| crystal | space group | experimental value | method | remark | magnetic moment [μB/atom] |
|---|---|---|---|---|---|
| TiNbOsB2 | Pnnm, No. 58 | - | DFT-r2SCAN | - | 0.00 |
| NaCo2OsO6 | Fdd2, No. 43 | - | r2SCAN+U | - | 0.10 |
| NaBePdBr5 | Pm | - | r2SCAN+rVV10 | - | 0.00 |
| Ni4CuAl3 | R-3m, No. 166 | - | DFT-r2SCAN | - | 0.00 |
| half-Heusler LiCdAs | - | - | r2SCAN+rVV10 | - | 0.00 |
| LiBe3O3F | R-3m, No. 166 | - | DFT-r2SCAN | - | 0.00 |
| Ti3TaP4 | P3m1, No. 156 | - | DFT-r2SCAN | - | 0.00 |
| TaReSi | P-62m | - | DFT-r2SCAN | - | 0.00 |
| Mn2CoH7 | R-3m | - | DFT-r2SCAN | - | 0.00 |
| W2InC | P63/mmc, No. 194 | - | DFT-r2SCAN | - | 0.00 |
| CsAgI2 | I-4m2 | - | r2SCAN+rVV10 | - | 0.00 |
| Mg3InS4 | P4/mmm, No. 123 | - | r2SCAN+rVV10 | - | 0.00 |
| Na3LiGa4Te8 | P-4, No. 81 | - | r2SCAN+rVV10 | - | 0.00 |
| TiNbO4 | I-4m2, No. 119 | - | HSEsol | - | 0.15 |
| Co21Sn2B6 | Fm-3m | saturation moment per atom = 0.514 μB (tau (Cr23C6 type), per Co atom, extrapolated to 0 K and infinite field) | DFT-r2SCAN | the magnetic order is undecided | 0.92 |
| PbIBr | Pnma, No. 62 | - | DFT-PBE | - | 0.00 |
| Y2Pt2BiSb | P-4m2, No. 115 | - | DFT-PBE | - | 0.00 |
| Rb2Fe2O5 | C2/m, No. 12 | - | r2SCAN+U | - | 0.00 |
| NaLuW2O8 | I-4m2, No. 119 | - | DFT-r2SCAN | - | 0.00 |
| LaZrTaO6 | P312, No. 149 | - | r2SCAN+rVV10 | - | 0.00 |
| Na2LiBiO4 | P2/c, No. 13 | - | DFT-r2SCAN | - | 0.00 |
| pyrite-type PdS2 | Pa-3 | - | DFT-r2SCAN | - | 0.00 |
| SrMnSbAs | Imm2, No. 44 | - | DFT-r2SCAN | - | 0.00 |
| CuCoO(PO4) | C2/c | - | r2SCAN+U | - | 0.00 |